Calculated properties

- rhombohedral AlTl2CsF6 (R-3m, no. 166): r2SCAN + SOC magnitude of the valence-band spin splitting 0.00 meV, valence-band spin-splitting strength α_v 0.00 eV Å, spin-orbit-induced spin splitting in the conduction band 0.00 meV, CB spin-splitting coefficient α 0.00 eV Å
- orthorhombic Au2Na4SbP (Amm2, no. 38): r2SCAN + SOC magnitude of the valence-band spin splitting 0.00 meV, valence-band spin-splitting strength α_v 0.06 eV Å, spin-orbit-induced spin splitting in the conduction band 14 meV, CB spin-splitting coefficient α 0.52 eV Å
- monoclinic CdTeAt (C2/m, no. 12): r2SCAN + SOC magnitude of the valence-band spin splitting 0.00 meV, valence-band spin-splitting strength α_v 0.00 eV Å, spin-orbit-induced spin splitting in the conduction band 0.00 meV, CB spin-splitting coefficient α 0.00 eV Å
- orthorhombic BaGe6N8 (Imm2, no. 44): r2SCAN + SOC magnitude of the valence-band spin splitting 0.00 meV, spin-orbit-induced spin splitting in the conduction band 0.00 meV
- CsTeSe3 (P21/c): r2SCAN + SOC magnitude of the valence-band spin splitting 0.00 meV, valence-band spin-splitting strength α_v 0.00 eV Å, spin-orbit-induced spin splitting in the conduction band 0.00 meV, CB spin-splitting coefficient α 0.00 eV Å
- monoclinic Ba6TeSe2S3 (C2/m, no. 12): r2SCAN + SOC magnitude of the valence-band spin splitting 0.00 meV, valence-band spin-splitting strength α_v 0.00 eV Å, spin-orbit-induced spin splitting in the conduction band 0.00 meV, CB spin-splitting coefficient α 0.00 eV Å
- monoclinic Tl2KSeF (P2_1/m, no. 11): r2SCAN + SOC magnitude of the valence-band spin splitting 0.00 meV, valence-band spin-splitting strength α_v 0.00 eV Å, spin-orbit-induced spin splitting in the conduction band 0.00 meV, CB spin-splitting coefficient α 0.00 eV Å
- monoclinic ZrNa2TeS2 (C2/m, no. 12): r2SCAN + SOC magnitude of the valence-band spin splitting 0.00 meV, valence-band spin-splitting strength α_v 0.00 eV Å, spin-orbit-induced spin splitting in the conduction band 0.00 meV, CB spin-splitting coefficient α 0.00 eV Å